Computed values

Ba5CaMg4 (P4/mmm); r2SCAN meta-GGA; C11: 23.3 GPa; C12: 10.3 GPa; C13: 12.0 GPa; C33: 21.0 GPa; C44: 15.9 GPa; C66: 15.0 GPa
Y2Ag3BiS6 (C2/m); r2SCAN meta-GGA; C44: 15.4 GPa; C55: 25.4 GPa; C66: 22.8 GPa; C15: 7.0 GPa; C25: 3.6 GPa; C35: 13.8 GPa
AgAuSe4 (P2/c); r2SCAN meta-GGA; C44: 14.1 GPa; C55: 26.4 GPa; C66: 21.4 GPa; C15: -2.6 GPa; C25: -5.2 GPa; C35: 3.6 GPa
FeTi5(PO4)6 (P1); r2SCAN+U; C44: 44.1 GPa; C55: 34.3 GPa; C66: 42.4 GPa; C14: 7.6 GPa; C15: -3.7 GPa; C16: -7.2 GPa
Sc4PdAl12 (Im-3m); r2SCAN meta-GGA; C11: 186 GPa; C12: 52.3 GPa; C44: 66.8 GPa
Sr4Se3S (P2/c); r2SCAN+rVV10; C11: 88.8 GPa; C12: 24.1 GPa; C13: 32.5 GPa; C22: 88.8 GPa; C23: 32.6 GPa; C33: 80.3 GPa
Ag8In2Ga (C2/m); r2SCAN meta-GGA; C11: 122 GPa; C12: 83.3 GPa; C13: 61.1 GPa; C22: 102 GPa; C23: 87.6 GPa; C33: 128 GPa
La5AsS5 (C2/m); r2SCAN+rVV10; C46: -0.7 GPa
MgPt2AuO6 (Cmmm); r2SCAN meta-GGA; C11: 300 GPa; C12: 126 GPa; C13: 143 GPa; C22: 306 GPa; C23: 159 GPa; C33: 292 GPa
Ti2Rh5Al (Pbam); r2SCAN meta-GGA; C11: 403 GPa; C12: 121 GPa; C13: 169 GPa; C22: 372 GPa; C23: 195 GPa; C33: 334 GPa
Er2CoSi2 (C2/m); r2SCAN meta-GGA; C44: 80.7 GPa; C55: 66.2 GPa; C66: 86.5 GPa; C15: -7.3 GPa; C25: 0.7 GPa; C35: -0.7 GPa
MgGa2S4 (I-4); r2SCAN meta-GGA; C11: 63.5 GPa; C12: 28.4 GPa; C13: 37.7 GPa; C33: 62.8 GPa; C44: 37.3 GPa; C66: 30.7 GPa